Computed values

According to DFT-PBEsol, Ca2NaKI2Br4 (space group No. 38) has a formation energy of -1.90 eV per atom.

According to DFT-r2SCAN, a Mn3Nb5(001) slab (space group No. 123) (Nb termination above Mn, Nb and Mn) has a work function of 4.28 eV.

At the DFT-r2SCAN level, SrB2S4 (space group No. 148) shows a calculated least direct gap slope with log volume of 2.38 eV and a hydrostatic bulk modulus of 24.1 GPa.

At the r²SCAN+rVV10 level, Ag3LaSe3 (space group No. 148) (remark: without LO-TO splitting) shows a highest zone-center phonon of 178 cm⁻¹.

At the DFT-r2SCAN level, BiAgSr2O6 (space group No. 14) shows a mean phonon frequency (Ag) of 200 cm-1, a mean phonon frequency (Sr) of 135 cm-1, a mean phonon frequency (Bi) of 151 cm-1 and a mean phonon frequency (O) of 384 cm-1.

At the DFT-r2SCAN level, Zn2EuAs2 (space group No. 164) shows an interband ε2 (0.5 eV) of 8.5, an interband ε2 (0.75 eV) of 6.3, an interband ε2 (1 eV) of 5.9, an interband ε2 (1.25 eV) of 3.7, an interband ε2 (1.5 eV) of 3.0 and an interband ε2 (2 eV) of 4.3.

According to vdW-DF2, Ni4Pt3Co2Mn3 (space group No. 10) has a magnetic moment of 1.32 μB per atom.

At the r²SCAN+rVV10 level, C9H4N2O4Pb (space group No. 14) shows a calculated band gap of 3.32 eV.

According to DFT-r2SCAN, InNb2C (space group No. 160) has a states at the Fermi level per eV per atom of its element (Nb 4d) of 0.79, a states at the Fermi level per eV per atom of its element (In 5s) of 0.008, a states at the Fermi level per eV per atom of its element (In 5p) of 0.11 and a states at the Fermi level per eV per atom of its element (C 2p) of 0.057.

At the DFT-r2SCAN level, Pr4NS3Cl3 (space group No. 186) shows a nearest neighbours (Pr–N) of 2.30 Å, a nearest neighbours (Pr–S) of 2.83 Å and a nearest neighbours (Pr–Cl) of 2.94 Å.

At the DFT-r2SCAN level, RhIrZnSn (space group F-43m) shows a permittivity at 633 nm (ε1) of 4.7 and a permittivity at 633 nm (ε2) of 16.

According to DFT-r2SCAN, BaPt(AsO4)2 (space group C2/m) has a mean on site force constant (Ba) of 75 N/m, a mean on site force constant (Pt) of 717 N/m, a mean on site force constant (As) of 737 N/m and a mean on site force constant (O) of 274 N/m.

At the DFT-r2SCAN level, TaNa3Se4 (space group No. 121) (at 3 GPa) shows a mean electronic relative permittivity of 3.845, a long-wavelength refractive index (mean over directions) of 1.961 and a birefringence (extraordinary less ordinary index) of -0.017.

At the DFT-HSE06 level, CoRb2Cl5 (space group No. 10) shows a calculated least direct gap of 1.67 eV.

At the DFT (LDA) level, an isolated sheet of CuCl2 (-1.2% uniaxial strain in its plane, at right angles to a shortest lattice vector) (remark: doubtful) shows a work function of 6.77 eV.

According to DFT-r2SCAN, CsLaN4H8 (space group No. 9) has a formation energy of -0.58 eV per atom.

According to DFT-r2SCAN, SnPd2Y2 (space group No. 65) has an electrons per atom (filled shells, Sn 5p) of 3.0 and a band centre from the Fermi level (filled shells, Sn 5p) of -2.43 eV.

At the r²SCAN+rVV10 level, IrTi2Te6 (space group No. 12) shows a shear modulus of 17.0 GPa, a Young's modulus of 43.1 GPa, a Poisson ratio of 0.27, a density of 7.17 g/cm³, a hydrostatic bulk modulus of 28.1 GPa and a universal anisotropy index of 2.1.

According to DFT-HSE06, ZnCd2Mg3Te6 (space group No. 115) (+1.5% uniaxial strain along [001], other dimensions held) has a mean distance to the nearest neighbour of 2.788 Å, a shortest distance from Zn to its first shell of neighbours of 2.715 Å and a longest distance from Zn to its first shell of neighbours of 2.715 Å.

At the DFT-r2SCAN level, SrIr2GeSi (space group I4mm) shows a mean Bader charge (Sr) of 1.40 e, a mean Bader charge (Ir) of -1.19 e, a mean Bader charge (Ge) of 0.05 e and a mean Bader charge (Si) of 0.94 e.

According to DFT-r2SCAN, CoCr2V8 (space group No. 12) has a field gradient Vzz (Cr) of 1.61 ×10²¹ V/m², a field gradient's asymmetry (Cr) of 0.05, a quadrupole coupling size (Cr) of 5.85 MHz, a highest NQR line (Cr) of 2.92 MHz, a field gradient Vzz (Co) of 1.89 ×10²¹ V/m² and a field gradient's asymmetry (Co) of 0.55.

At the DFT-r2SCAN level, PtIrNiTi (space group No. 47) shows an electrons per atom (filled shells, Pt 5d) of 8.9 and a band centre from the Fermi level (filled shells, Pt 5d) of -4.25 eV.

According to DFT-r2SCAN, SnZnCa2O5 (space group No. 36) (at 600 K) has a cubic forces at classical thermal displacements percent of harmonic of 24, a four phonon percent of heat carrying phonons scattering of 13 and a tunnelling percent of conductivity of 28.

According to r²SCAN+rVV10, neutral Se on the Pb site (SePb) (site 5 of 5) in Pb5Mg2S5Se2 (space group No. 8) (42-atom cell, from the pure elements) (remark: doubtful: it includes the strain energy of another functional's geometry) has a formation energy of 2.55 eV.